Computed values

- TlBa2SbO6 (Fm-3m), electrons: HSE06 with spin–orbit coupling thermoelectric power at 600 K and a carrier density of 1e+18 cm⁻³ -342 μV K⁻¹, thermoelectric power at 600 K and a carrier density of 1e+19 cm⁻³ -160 μV K⁻¹, thermoelectric power at 600 K and a carrier density of 1e+20 cm⁻³ -48 μV K⁻¹
- WSeS (P-3m1, trigonal), holes: HSE06 with spin–orbit coupling thermoelectric power at 600 K and a carrier density of 1e+18 cm⁻³ 539 μV K⁻¹, thermoelectric power at 600 K and a carrier density of 1e+19 cm⁻³ 342 μV K⁻¹, thermoelectric power at 600 K and a carrier density of 1e+20 cm⁻³ 156 μV K⁻¹, thermoelectric power at 600 K and a carrier density of 1e+21 cm⁻³ 48 μV K⁻¹